First-principles data

orthorhombic Pd3ZnO6 (space group Cmmm) by PBEsol → cell volume (Z = 2) 217.2 Å³, volume per atom 10.86 Å³
monoclinic Ga10Ge2O19 (space group Pm) by r2SCAN → cell volume 390.0 Å³, number of formula units Z 1